SbAsBr6 (R3) by r2SCAN+D3 -> maximum eigenvalue of the hole effective-mass tensor 0.857 mₑ, energy separation to the next band at the valence band maximum 0.62 eV, mean effective mass ratio max(m_e*, m_h*)/min(m_e*, m_h*) 1.32, heavier-carrier mean m* 1.06 mₑ